Calculated properties

When Ca$_{2}$Pt$_{4}$Ga$_{3}$ in #64 is calculated with r²SCAN, the L* (CIELAB colour) is 80, the a* coordinate in CIELAB color space is 1, the b* is 8 and the C* value in CIELAB color space is 8.

We ran r2SCAN+rVV10 on lithium astatide in #186 and found that its bandgap pressure coefficient α$_{P}$ is 109 meV/GPa, its calculated band-gap deformation potential dE_g/d ln V is -1.66 eV, its calculated dE_g^dir/d ln V is -1.66 eV and its inverse volume compressibility is 15.2 GPa.

We ran r²SCAN on NiPt$_{3}$Ge$_{4}$ in #6 and found that its unscreened free-carrier plasma energy ħω_p is 4.24 eV, its lowest bare plasma energy over all polarisations is 3.69 eV, its lowest-energy plasmon is 18.83 eV, its solar energy absorption of an opaque layer is 45 %, its VLT (10 nm film) is 20 % and its energy width ΔE of the hyperbolic window is 0.00 eV.

We ran r²SCAN on lithium thiogallate in #122 and found that its E$_{form}$ is -1.21 eV atom⁻¹.

When LaSe2F in P-1 is calculated with r²SCAN, the electron polaron coupling constant α is 1.74, the binding energy of the electron polaron is 48 meV, the polaron effective mass m*$_{p}$ (electron) is 0.82 mₑ, the hole Fröhlich coupling constant is 2.32, the hole-polaron binding energy E$_{b}$ is 64 meV and the hole polaron effective mass is 2.3 mₑ.

We ran r²SCAN on YAgW2O8 in P-1 and found that its single-crystal elastic constant C45 is 13.5 GPa, its single-crystal elastic constant C46 is -15.6 GPa and its single-crystal elastic constant C56 is -7.4 GPa.

We ran r²SCAN on La$_{2}$AgIn$_{3}$ in #156 and found that its ρλ product along the least favorable axis is 242 ×10⁻¹⁶ Ω m².

We ran r2SCAN+rVV10 on Ga$_{4}$HCl$_{6}$ in #31 and found that its single-crystal elastic constant C44 is 8.8 GPa, its single-crystal elastic constant C55 is 5.6 GPa and its single-crystal elastic constant C66 is 10.3 GPa.

We ran HSE06 on MgMn$_{4}$S$_{4}$Te in #119 and found that its calculated band gap is 1.50 eV.

When Fe3Al in R-3m is calculated with r²SCAN, the absorptive part of the interband relative permittivity at 3 eV is 12 and the absorptive part of the interband relative permittivity at 5 eV is 6.7.

When Ba$_{2}$VO$_{4}$ in #14 is calculated with r2SCAN+U, the effective mass of electrons is 9.80 mₑ.

We ran r2SCAN+U on Ba$_{5}$Mn$_{5}$O$_{14}$ in #40 and found that its effective mass of electrons is 23.00 mₑ.

We ran r²SCAN on SrSnF6 in Fm-3m and found that its G is 19.2 GPa, its elastic modulus (E) is 51.3 GPa, its Poisson ratio is 0.34, its ρ$_{calc}$ is 3.17 g/cm³, its inverse volume compressibility is 51.9 GPa and its A^U is 11.

We ran HSE06 + SOC on holes in antiperovskite Sr$_{3}$BiN and found that its Seebeck coefficient at 300 K and a carrier concentration of 1e+18 cm⁻³ is 318 uV/K, its Seebeck coefficient at 300 K and a carrier concentration of 1e+19 cm⁻³ is 141 uV/K and its Seebeck coefficient at 300 K and a carrier concentration of 1e+20 cm⁻³ is 43 uV/K.

We ran HSE06 on Ca$_{2}$FeO$_{4}$ in #142 and found that its calculated single-spin-channel band gap is 2.26 eV.

We ran r2SCAN+U+rVV10 on Fe$_{2}$Cr$_{4}$O$_{15}$ in #1 and found that its E$_{form}$ is -1.55 eV atom⁻¹.

We ran r2SCAN+rVV10 shifted to the HSE06 gap on LiUI$_{4}$ in #12 and found that its calculated onset–gap separation (E$_{onset}$ − E$_{gap}$) is 0.05 eV, its photon energy hν at the 10 per micron onset of direct absorption is 4.95 eV, its optical absorption coefficient for vertical transitions at a wavelength of 589 nm is 0.86 per μm and its limiting efficiency of a 0.5-micrometre-thick solar cell based on the direct absorption spectrum is 18.9 %.

We ran r²SCAN on ErCoSi in #62 and found that its electronic density of states at the Fermi level N(E$_{F}$) is 0.65 per eV per atom.

We ran r²SCAN on Sc$_{5}$Co$_{2}$In$_{4}$ in #55 and found that its avg. Bader vol. (Sc) is 12.3 Å^3, its avg. Bader vol. (Co) is 20.7 Å^3 and its avg. Bader vol. (In) is 28.5 Å^3.

When PbCo(PO$_{4}$)$_{2}$ in #12 is calculated with r2SCAN+U, the first-neighbor distance r(P–O) is 1.53 Å and the first-neighbor distance r(Co–O) is 1.85 Å.

When Ca2(BO3)Cl in P21/c is calculated with r²SCAN, the Cl quadrupolar coupling constant C$_{Q}$ (absolute value) is 5.98 MHz and the highest-frequency Cl NQR line is 3.45 MHz.

When amorphous Sn$_{0.6}$Ga$_{0.25}$Zn$_{0.15}$O$_{x}$ is calculated with r2SCAN with HSE06's shift (remark: a learned potential made the glass), the n (λ = 633 nm) is 2.049.

We ran r²SCAN on NaBa4B10O18BrF2 in P21/c and found that its electron density-of-states effective mass is 0.80 mₑ, its CB effective density of states at 300 K is 1.8e+19 cm⁻³, its gap to the next-higher conduction band is 0.25 eV, its hole mass is 11 mₑ, its hole DOS mass m$_{dh}$ is 6.9 mₑ and its effective valence band density of states (300 K) is 4.6e+20 cm⁻³.

We ran r2SCAN+rVV10 on Ca2SnI3 in R-3m and found that its total magnetic moment per atom is 0.00 μ_B/atom.

We ran r²SCAN on Ca$_{3}$MgRh$_{8}$ in #160 and found that its ω$_{p}$ is 4.35 eV, its RMS Fermi velocity is 3.35 ×10⁵ m/s, its resistivity–mean free path product (ρλ) is 10.0 ×10⁻¹⁶ Ω m², its lowest Drude plasma frequency is 4.15 eV, its ω$_{p}$,max is 4.44 eV and its ρ × λ (best axis) is 9.63 ×10⁻¹⁶ Ω m².

We ran r2SCAN with HSE06 band edges on C at the Ge position in Ge$_{3}$Si$_{13}$ in #1 (at (0, 0, 0) on Wyckoff site 1a, growth optimized to form this defect) and found that its formation energy at the VBM for charge state 0 is 2.16 eV.

When NiCoO$_{2}$ in #166 is calculated with r²SCAN (remark: doubtful: a missing or small moment may come from starting with too little spin, or none), the lowest Γ-point phonon frequency excluding acoustic modes (imaginary reported as negative) is 195.8 cm⁻¹.

We ran r²SCAN on Ca$_{3}$Pt$_{4}$As$_{4}$ in #47 and found that its absorptive part of the interband relative permittivity at 0.5 eV is 32, its absorptive part of the interband relative permittivity at 0.75 eV is 31, its absorptive part of the interband relative permittivity at 1 eV is 25, its absorptive part of the interband relative permittivity at 1.25 eV is 21, its absorptive part of the interband relative permittivity at 1.5 eV is 20 and its absorptive part of the interband relative permittivity at 2 eV is 12.

When MgRuSn in I4mm is calculated with r²SCAN, the electronic density of states at the Fermi level N(E$_{F}$) is 0.091 per eV per atom.

When C$_{12}$H$_{11}$N$_{3}$O$_{2}$ in #2 is calculated with r2SCAN+rVV10, the single-crystal elastic constant C24 is 0.5 GPa, the single-crystal elastic constant C25 is -2.6 GPa, the single-crystal elastic constant C26 is 0.5 GPa, the single-crystal elastic constant C34 is 2.4 GPa, the single-crystal elastic constant C35 is -2.4 GPa and the single-crystal elastic constant C36 is -5.2 GPa.

When Ba$_{3}$Pd$_{4}$Zn$_{7}$ in #12 is calculated with r²SCAN, the energy width ΔE of the hyperbolic window is 0.00 eV and the mean ε2 over 800–2500 nm (interband only, no Drude term) is 38.

When electrons in Cu2CdSiTe2S2 in Fmm2 is calculated with r2SCAN + SOC (remark: The undoped crystal's own electrons and holes change the coefficient by 10 μV/K or more up to 10¹⁹ per cm³ at 900 K, and the second set's often at heavier doping and lower temperature too. Those values hang on the gap, and on giving electrons and holes the same relaxation time. r2SCAN usually makes a gap too narrow. HSE06 gives these bands a gap of 1.14 eV), the maximum PF/τ at 300 K is 3.9 ×10¹⁰ W/(m K² s), the maximum PF/τ at 600 K is 11 ×10¹⁰ W/(m K² s) and the maximum PF/τ at 900 K is 22 ×10¹⁰ W/(m K² s).